Computed values

1. Bi3Sb5P6Se2 (space group Cm): OFR2 (remark: doubtful: it includes the strain energy of another functional's geometry) mixing enthalpy with respect to Pm Bi₄P₃Se and Pm Sb₄P₃Se -4.115 meV per atom